First-principles data

rhombohedral MgBi2Te4 [R-3m] was studied in rev-vdW-DF2, where its volume per atom equals 33 Å³ per atom.
Within MACE-MPA-0 (machine-learned potential), tetragonal ZnLi2GeTe4 [I-42m] is found to have a volume per atom of 30 Å³ per atom.
Within r2SCAN, orthorhombic Zn4PtNiLa2 [Amm2] is found to have a volume per atom of 19 Å³ per atom.
monoclinic Pt2NiRb2O6 [C2/m] was studied in r2SCAN+U, where its volume per atom equals 15 Å³ per atom.